## Rb3Au7 (Cmmm)
r²SCAN results
compression modulus: 55 GPa

## I41/amd TiO2(101) on Pnma Ca2Ge(011)
r²SCAN+rVV10 results
interfacial work of separation: 1.90 J m-2
minimum interfacial distance: 2.18 Å

## W7Cr2V3 (#71), +1.2% biaxial strain in the (100) plane
GGA-PBEsol results
lowest q = 0 optical phonon frequency ν_opt (minus sign if imaginary): 119.3 cm^-1

## rocksalt ytterbium(II) selenide
r²SCAN+rVV10 results
imaginary part of the dielectric constant due to interband transitions at 3 eV: 2.2
imaginary part of the dielectric constant due to interband transitions at 5 eV: 5.9

## PtRh2Mn3 (#164)
r²SCAN results
minimum Mn–Rh interatomic distance: 2.62 Å
minimum Mn–Pt interatomic distance: 2.65 Å

## BaPdP (P-6m2)
HSEsol results
remark: doubtful
DOS near EF (about ±0.4 eV): 0.548 states/eV per atom

## antifluorite dilithium telluride
r²SCAN results
calculated min. direct gap: 3.83 eV

## IrSrSb2 (#71)
r²SCAN+rVV10 results
enthalpy of formation: -0.70 eV/atom

## TiLaGe3 (#194), neutral Ge monovacancy, 30-atom cell
HISS results
DOS near EF (about ±0.4 eV): 0.285 states/eV per atom

## Sc2Au3LuO6(11-20) slab (#193)
r²SCAN results
surface ionization potential: 5.28 eV

## rhombohedral C3S, substitutional C on the O site, site 9b at 0.12 0.88 0.46
HSE results
remark: The perfect crystal gains by a distortion that a defect or a carrier set off in another calculation, so it is probably unstable at 0 K, and these numbers are for the undistorted form
transition level ε(4+/3+) measured from the VBM: 0.09 eV
transition level ε(4+/3+) measured down from the CBM: 4.73 eV
transition level ε(3+/2+) measured from the VBM: 0.96 eV
transition level ε(3+/2+) measured down from the CBM: 3.86 eV
transition level ε(2+/+) measured from the VBM: 1.74 eV
transition level ε(2+/+) measured down from the CBM: 3.08 eV

## Co5Ba5O13Cl (#12)
r²SCAN+U results
300 K effective density of valence-band states NV: 3.4e+20 cm⁻³
E(VB) − E(VB−1) in the spin channel of the valence-band maximum: 0.00 eV
energy spacing ΔE between the α- and β-spin valence-band tops: 0.18 eV